{"formula": "KNaCdSe2", "sg": "I-4m2", "xc": "SCAN+rVV10", "volume of the conventional unit cell [Å³]": 274.0, "number of atoms in the cell": 10}
{"formula": "BaCuSeF", "sg": "P4/nmm", "xc": "r2SCAN0", "unit-cell volume [Å³]": 163.6, "number of formula units Z": 2}
{"formula": "NiZnAs2Te2", "sg": "Pmn21", "xc": "DFT (PBEsol)", "volume of the conventional unit cell (12 atoms) [Å³]": 293.3}
{"formula": "Pb26BeS27", "sg": "P3m1", "xc": "r2SCAN+rVV10", "volume of the unit cell (Z = 1) [Å³]": 1414}